Calculated properties

| Crystal | Space group | Theory | Result |
|---|---|---|---|
| Mg3Bi2 | Pn-3m | SevenNet-0 (machine-learned potential) | unit-cell volume (Z = 2) 323.4 Å³; volume per atom 32.34 Å³ |
| rhombohedral TaW2Mo3Co7 | R3m | r2SCAN | unit cell volume (hexagonal axes) 506.4 Å³; number of formula units Z 3; volume per atom 12.98 Å³ |
| cubic MnGa | P2_13 | r2SCAN | volume of the conventional unit cell (Z = 4) 115.9 Å³ |
| Fe3Ge | Pm-3m | r2SCAN | unit-cell volume (Z = 1) 49.23 Å³ |